LaIr$_2$Zn$_2$B in P4/mmm
functional: r²SCAN
nearest-neighbour bond length d(Ir–B): 2.07 angstrom
nearest-neighbour spacing d(Zn–Zn): 2.53 angstrom
nearest-neighbour bond length d(La–B): 2.87 angstrom

Hf$_3$TiC$_2$S$_2$ in P$\bar{3}$m1
functional: SevenNet-l3i5 (machine-learned potential)
E$_{form}$: -1.4 eV per atom